GGA-PBEsol predicts that the Au-Li-Cu compound AuLiCu2 (P4/mmm, tetragonal) has a volume of the unit cell (Z = 1) of 51.15 Å³.
r2SCAN+rVV10 gives C8H16N2O3 (P-1, triclinic) a volume of the unit cell of 457.0 Å³, a number of atoms in the cell of 58 and a volume per atom of 7.880 Å³.
r²SCAN predicts that the Y-Ru-Zn compound Y3RuZn2 (P4/mmm, tetragonal) has a volume of the unit cell (Z = 1) of 129.7 Å³.
r2SCAN+rVV10 gives V4GeSn3 (Amm2, orthorhombic) a volume of the unit cell of 306.6 Å³ and a number of formula units Z of 2.